1. tetragonal RuRhPdPt in P4mm: DFT-r2SCAN small-sphere absorption in water over the 400–700 nm range 7.3 μm²/μm³, small-sphere absorption in water over the 700–1350 nm range 1.5 μm²/μm³
2. Pm-3n V3Si(100) on P63/mmc V2AlC(0001): r2SCAN+rVV10 work of separation 4.86 J/m2, minimum interfacial distance 2.40 angstrom, V_CPD -0.54 eV
3. monoclinic PbCrVO5 in C2/c: DFT-HSE06 calculated band gap 2.61 eV
4. tetragonal HfPtPd2 in P4/mmm: DFT-PBEsol formation energy from the elements -0.99 eV atom⁻¹